DFT results

Boltzmann equation in the hybrid HSE06 predicts that orthorhombic Rb2Te3 in Pnma has an off-diagonal fraction κ_OD/κ_L at 300 K from phonon Boltzmann transport at the HSE06 level of 33.76 %, a lattice thermal conductivity anisotropy ratio κ_max/κ_min at 300 K (BTE, HSE06) of 1.47, a min. principal κ_L (300 K, BTE, HSE06) of 0.24 W m-1 K-1, an avg. phonon linewidth/frequency (300 K, BTE, HSE06) of 5.71 % and an average lattice thermal conductivity at 300 K (HSE06) of 0.30 W m-1 K-1.